{"formula": "orthorhombic Au4 Rb3", "sg": "Cmcm, no. 63", "xc": "r²SCAN+rVV10", "total magnetic moment [μB per formula unit]": 0.00}
{"formula": "tetragonal Fe1 Ir2 Ni1", "sg": "I-4m2, no. 119", "xc": "r²SCAN", "total magnetic moment [μB per formula unit]": 4.00}
{"formula": "hexagonal F3 Li1 Mn1", "sg": "P6_322, no. 182", "xc": "r²SCAN", "total magnetic moment [μB per formula unit]": 0.00}
{"formula": "tetragonal Co1 Ni6 Pt1", "sg": "P4/mmm, no. 123", "xc": "PW91", "remark": "another spin order may be lower", "total magnetic moment [μB per formula unit]": 5.75}
{"formula": "tetragonal C1 Ge2 Mo2 Th1", "sg": "P4/mmm, no. 123", "xc": "r²SCAN", "total magnetic moment [μB per formula unit]": 0.00}
{"formula": "triclinic Be2 Ge1 O4", "sg": "P-1, no. 2", "xc": "r²SCAN", "total magnetic moment [μB per formula unit]": 0.00}
{"formula": "rhombohedral Cd1 Pd1 Pr1 Zn3", "sg": "R3m, no. 160", "xc": "r²SCAN", "remark": "4f moments left out", "total magnetic moment [μB per formula unit]": 0.00}
{"formula": "triclinic Cu1 Mg2 O6 Te1", "sg": "P1, no. 1", "xc": "r²SCAN", "total magnetic moment [μB per formula unit]": 0.00}
{"formula": "tetragonal F4 Mn1 Zn1", "sg": "I4_1md, no. 109", "xc": "r²SCAN+U", "total magnetic moment [μB per formula unit]": 0.00}
{"formula": "tetragonal N10 Sc9 Th1", "sg": "P4/m, no. 83", "xc": "r²SCAN", "total magnetic moment [μB per formula unit]": 0.00}
{"formula": "monoclinic Ag2 Ge1 Hg1 S1 Se3", "sg": "Cm, no. 8", "xc": "r²SCAN+rVV10", "total magnetic moment [μB per formula unit]": 0.00}
{"formula": "orthorhombic Cu1 Lu3 O5", "sg": "Pnma, no. 62", "xc": "r²SCAN", "total magnetic moment [μB per formula unit]": 0.00}
{"formula": "FeNiAs", "sg": "P-62m", "xc": "rev-vdW-DF2", "remark": "not the ground state", "total magnetic moment [μB per formula unit]": 1.39}
{"formula": "trigonal Ge1 Sn1 Te3", "sg": "P-31m, no. 162", "xc": "rev-vdW-DF2", "total magnetic moment [μB per formula unit]": 0.00}
{"formula": "orthorhombic Ca1 F5 Ni1", "sg": "Immm, no. 71", "xc": "r²SCAN", "total magnetic moment [μB per formula unit]": 0.00}
{"formula": "La4Sb2Te", "sg": "I-42d", "xc": "r²SCAN+rVV10", "total magnetic moment [μB per formula unit]": 0.00}
{"formula": "AcCuSn", "sg": "P63/mmc", "xc": "r²SCAN", "total magnetic moment [μB per formula unit]": 0.00}
{"formula": "Ni3In", "sg": "P63/mmc", "xc": "r²SCAN", "remark": "other calculations of this phase find no net moment", "total magnetic moment [μB per formula unit]": 0.85}
{"formula": "tetragonal Co9 Fe1 Zn2", "sg": "P4/mmm, no. 123", "xc": "PBEsol", "remark": "another spin order may be lower", "total magnetic moment [μB per formula unit]": 15.87}
{"formula": "tetragonal Nd1 Ni2 P2", "sg": "I4/mmm, no. 139", "xc": "PBEsol", "remark": "other calculations of this phase find no net moment", "total magnetic moment [μB per formula unit]": 3.17}
{"formula": "Ru4Rh3Pt9", "sg": "Pm-3m", "xc": "r²SCAN", "total magnetic moment [μB per formula unit]": 0.00}
{"formula": "triclinic C3 Nd4 O4", "sg": "P-1, no. 2", "xc": "r²SCAN", "remark": "4f moments left out", "total magnetic moment [μB per formula unit]": 0.00}
{"formula": "Sc6AlFeO2", "sg": "Fm-3m", "xc": "r²SCAN", "remark": "another spin order may be lower", "total magnetic moment [μB per formula unit]": 2.00}
{"formula": "orthorhombic Ba1 Ge2 O7 Zn2", "sg": "Cmcm, no. 63", "xc": "r²SCAN", "total magnetic moment [μB per formula unit]": 0.00}